Calculated properties

intermetallic ZrGaAl2 (I4/mmm, no. 139), pressurized to 10 GPa by MACE-MPA-0 (machine-learned potential) (remark: without LO-TO splitting) → ω_max(Γ) 336 1/cm
Au3O2(CO3)2 (P2_1/c, no. 14) by DFT-r2SCAN (remark: without LO-TO splitting) → ω_max(Γ) 1487 1/cm
La2SiO5 (C2/c, no. 15) by DFT-PBEsol (remark: without LO-TO splitting) → ω_max(Γ) 921 1/cm
SrMoTeO6 (P312, no. 149) by SevenNet-0 (machine-learned potential) (remark: without LO-TO splitting) → ω_max(Γ) 621 1/cm
silver actinium lanthanum selenide Ag2AcLaSe4 (P2/m, no. 10) by DFT-r2SCAN (remark: without LO-TO splitting) → ω_max(Γ) 165 1/cm
Mg3Pb4S7 (R-3m), +2.25% uniaxial strain along [0001], other dimensions held by DFT-PBEsol (remark: without LO-TO splitting) → ω_max(Γ) 319 1/cm
B20 RhSi (P2_13, no. 198) by DFT-r2SCAN (remark: without LO-TO splitting) → ω_max(Γ) 359 1/cm
strontium cadmium tantalum nitride SrCdTaN3 (Cc, no. 9) by DFT-HSE06 (remark: without LO-TO splitting) → ω_max(Γ) 897 1/cm
lanthanum lead boride La3PbB (Pm-3m, no. 221) by DFT-r2SCAN (remark: without LO-TO splitting) → ω_max(Γ) 131 1/cm
manganese indium gallium oxide MnInGaO4 (Imma, no. 74) by r2SCAN+U (remark: without LO-TO splitting) → ω_max(Γ) 670 1/cm
Si clathrate VIII by DFT-r2SCAN (remark: without LO-TO splitting) → ω_max(Γ) 529 1/cm [experiment: Si (Fd-3m): highest zone-centre phonon 520 cm⁻¹ (Raman scattering)]
ordered RuGe0.25Si0.75 (R3, no. 146) by DFT-PBEsol (remark: without LO-TO splitting) → ω_max(Γ) 435 1/cm
titanium aluminum carbide TiAlC2 (P4/mmm, no. 123), with the lattice vectors of HfAlC2 by DFT-PBEsol (remark: without LO-TO splitting) → ω_max(Γ) 510 1/cm
Zn3SbI3 (Pm, no. 6) by SG4 (remark: without LO-TO splitting) → ω_max(Γ) 246 1/cm
PdSiGe (Pmn2_1, no. 31) by DFT-HSE06 (remark: without LO-TO splitting) → ω_max(Γ) 379 1/cm
intermetallic YRuIr (Imma, no. 74) by DFT-HSE06 (remark: without LO-TO splitting) → ω_max(Γ) 231 1/cm
SrAgScSe2S (Cmcm, no. 63) by DFT-r2SCAN (remark: without LO-TO splitting) → ω_max(Γ) 283 1/cm
Mg4ZnS4Te (I-4) by MACE-MPA-0 (machine-learned potential) (remark: without LO-TO splitting) → ω_max(Γ) 318 1/cm
niobium oxide Nb2O5 (C2/m, no. 12) by r2SCAN+D3(BJ) (remark: without LO-TO splitting) → ω_max(Γ) 975 1/cm [experiment: highest zone-centre phonon 995 cm⁻¹ (N, 298 K)]
In2Al4N3As3 (P3m1, no. 156), with the lattice vectors of Ga2Al4N3As3 by PET-MAD-S 1.6 (machine-learned potential) (remark: without LO-TO splitting) → ω_max(Γ) 817 1/cm
AuC2N3 (Cmcm), +2.4% biaxial strain in the (001) plane, other dimensions held by HSE06+D3 (remark: without LO-TO splitting) → ω_max(Γ) 2517 1/cm
magnesium zirconium oxide MgZrO3 (R-3, no. 148) by DFT-r2SCAN (remark: without LO-TO splitting) → ω_max(Γ) 662 1/cm
lanthanum aluminum chromium oxide La2AlCrO6 (C2/m, no. 12) by r2SCAN+U (remark: without LO-TO splitting) → ω_max(Γ) 757 1/cm
A15 Cr3Si, -2.4% biaxial strain parallel to (001) by DFT-r2SCAN (remark: without LO-TO splitting) → ω_max(Γ) 473 1/cm
intermetallic V3Zn6Al2Ga (C2/m, no. 12), -2.25% biaxial (001) strain at constant perpendicular cell length by DFT-PBEsol (remark: without LO-TO splitting) → ω_max(Γ) 392 1/cm
lithium indium oxide LiInO2 (R-3m, no. 166) by DFT-PBEsol (remark: without LO-TO splitting) → ω_max(Γ) 486 1/cm
rubidium chloride RbCl2 (I4/mmm, no. 139) by optB88-vdW (remark: without LO-TO splitting) → ω_max(Γ) 320 1/cm
K2ThCu2S4 (C2/m) by PET-OMat-S+D3(BJ) (machine-learned potential) (remark: without LO-TO splitting) → ω_max(Γ) 310 1/cm
ordered Mg0.25Hg0.25Zn0.5S (R3m, no. 160), +2.4% biaxial strain parallel to (0001) by DFT-PBEsol (remark: without LO-TO splitting) → ω_max(Γ) 364 1/cm
FeMo2S4 (C2/c) by DFT-r2SCAN (remark: without LO-TO splitting) → ω_max(Γ) 447 1/cm
sodium sulfide NaS3 (Imm2, no. 44) by DFT-PBEsol (remark: without LO-TO splitting) → ω_max(Γ) 548 1/cm
half-Heusler YNiBi (F-43m), +2% biaxial strain in the (001) plane, other dimensions held by DFT-r2SCAN (remark: without LO-TO splitting) → ω_max(Γ) 172 1/cm